Formula; Symmetry; System; Theory; Remark; Result
Fe6AlGaB; P-6; -; PBEsol+DMFT; -; "maximum long-time d-shell magnetic moment in the paramagnetic phase 1.633 μB; largest instantaneous d-shell moment m_inst 2.218 μB"
CrSiTe3; R-3; uniaxial strain ε = +1.6% along [1-100]; PBEsol+DMFT; -; "maximum long-time d-shell magnetic moment in the paramagnetic phase 3.463 μB; largest instantaneous d-shell moment m_inst 3.656 μB"
V6ON5; I4/mmm; keeping the Nb6ON5 lattice; PBEsol+DMFT; -; "maximum long-time d-shell magnetic moment in the paramagnetic phase 0.530 μB; largest instantaneous d-shell moment m_inst 1.880 μB; effective mass enhancement 1.584"
Co8Ru; I4/mmm; keeping the RuIr8 lattice; PBEsol+DMFT; -; "maximum long-time d-shell magnetic moment in the paramagnetic phase 1.596 μB; largest instantaneous d-shell moment m_inst 1.895 μB"
LaCoBC; P4/nmm; -; PBEsol+DMFT; -; "maximum long-time d-shell magnetic moment in the paramagnetic phase 0.539 μB; largest instantaneous d-shell moment m_inst 1.489 μB; effective mass enhancement 1.742"
Zn6TiLu5; Immm; keeping the Y5TiZn6 lattice; PBEsol+DMFT; doubtful: the result may owe much to the strain of another method's geometry; "maximum long-time d-shell magnetic moment in the paramagnetic phase 1.234 μB; largest instantaneous d-shell moment m_inst 2.006 μB"
MnLi2I5; Cm; V(I)^{×} (site 1 of 4), 32-atom supercell; PBEsol+DMFT; -; "maximum long-time d-shell magnetic moment in the paramagnetic phase 4.689 μB; largest instantaneous d-shell moment m_inst 4.725 μB"
SnMnS4; P2/m; atomically thin sheet, number of layers: 1; PBEsol+DMFT; -; "maximum long-time d-shell magnetic moment in the paramagnetic phase 3.146 μB; largest instantaneous d-shell moment m_inst 3.380 μB"
Ti6O; P-31m; +1.2% uniaxial strain along [0001]; PBEsol+DMFT; -; "maximum long-time d-shell magnetic moment in the paramagnetic phase 0.124 μB; largest instantaneous d-shell moment m_inst 1.651 μB; effective mass enhancement 1.257"
atokite (SnPd3); -; Lu(Sn), 25% Lu substitution; PBEsol+DMFT; -; "maximum long-time d-shell magnetic moment in the paramagnetic phase 0.000 μB; largest instantaneous d-shell moment m_inst 0.672 μB"
Al7Co2Fe2; C2/m; -; PBEsol+DMFT; -; "maximum long-time d-shell magnetic moment in the paramagnetic phase 0.676 μB; largest instantaneous d-shell moment m_inst 1.786 μB; effective mass enhancement 1.742"
Ti6Bi2O; C2/m; -; PBEsol+DMFT; -; "maximum long-time d-shell magnetic moment in the paramagnetic phase 0.254 μB; largest instantaneous d-shell moment m_inst 1.713 μB; effective mass enhancement 1.357"
GaRhRuTa; F-43m; -; PBEsol+DMFT; -; "maximum long-time d-shell magnetic moment in the paramagnetic phase 0.167 μB; largest instantaneous d-shell moment m_inst 1.476 μB; effective mass enhancement 1.148"
Pt5Mo3; Cmmm; -; PBEsol+DMFT; -; "maximum long-time d-shell magnetic moment in the paramagnetic phase 0.322 μB; largest instantaneous d-shell moment m_inst 1.823 μB; effective mass enhancement 1.150"
InAuNiSn; P3m1; neutral Sn vacancy (site 2 of 3), 36-atom cell; PBEsol+DMFT; -; "maximum long-time d-shell magnetic moment in the paramagnetic phase 0.060 μB; largest instantaneous d-shell moment m_inst 0.972 μB"
CoFeMn14; P4/mmm; -; PBEsol+DMFT; -; "maximum long-time d-shell magnetic moment in the paramagnetic phase 0.684 μB; largest instantaneous d-shell moment m_inst 2.147 μB"
AgAu4Ni; P4/mmm; strained +4.5% in shear between [100] and [001]; PBEsol+DMFT; -; "maximum long-time d-shell magnetic moment in the paramagnetic phase 0.388 μB; largest instantaneous d-shell moment m_inst 1.009 μB; effective mass enhancement 1.765"
NbYSi; P4/nmm; -; PBEsol+DMFT; -; "maximum long-time d-shell magnetic moment in the paramagnetic phase 0.117 μB; largest instantaneous d-shell moment m_inst 1.728 μB; effective mass enhancement 1.033"
MoSrSe3; Pm-3m; -; PBEsol+DMFT; -; "maximum long-time d-shell magnetic moment in the paramagnetic phase 0.781 μB; largest instantaneous d-shell moment m_inst 1.981 μB; effective mass enhancement 1.540"
GaFeMn; I4mm; Fe(Mn)^{×}, 27-atom supercell; PBEsol+DMFT; -; "maximum long-time d-shell magnetic moment in the paramagnetic phase 0.736 μB; largest instantaneous d-shell moment m_inst 2.174 μB"
TiTaAlC; P63mc; -; PBEsol+DMFT; -; "maximum long-time d-shell magnetic moment in the paramagnetic phase 0.088 μB; largest instantaneous d-shell moment m_inst 1.553 μB; effective mass enhancement 1.062"
PdSe2; Pnnm; -; PBEsol+DMFT; -; "maximum long-time d-shell magnetic moment in the paramagnetic phase 0.090 μB; largest instantaneous d-shell moment m_inst 0.890 μB; effective mass enhancement 1.098"
purple plague (Al2Au); -; Mo(Au), 25% Mo substitution; PBEsol+DMFT; -; "maximum long-time d-shell magnetic moment in the paramagnetic phase 0.233 μB; largest instantaneous d-shell moment m_inst 1.753 μB"
RhSn2; Cmce; +1% uniaxial strain along [100]; PBEsol+DMFT; -; "maximum long-time d-shell magnetic moment in the paramagnetic phase 0.030 μB; largest instantaneous d-shell moment m_inst 1.130 μB; effective mass enhancement 1.041"